{"formula": "SrCd(CO3)2", "sg": "R-3, no. 148", "case": "gap: HSE06", "xc": "the Bethe-Salpeter equation (on r2SCAN's bands, from HSE06's gap)", "photon energy of the first bright exciton (counted from HSE06's gap) [eV]": 5.49}
{"formula": "LiClO4", "sg": "Pnma, no. 62", "xc": "G0W0@r2SCAN, before the exciton", "calculated band gap by G0W0, before the exciton [eV]": 10.50}
{"formula": "La2PI2", "sg": "P-3m1, no. 164", "case": "sheet, 3L", "xc": "PBE+D3(BJ)", "remark": "doubtful", "cleavage energy [J/m2]": 0.24}
{"formula": "LuAu2ScO4", "sg": "P2/m, no. 10", "xc": "r2SCAN, of the electrons alone, at long wavelengths", "refractive index": 2.452, "birefringence": 0.204}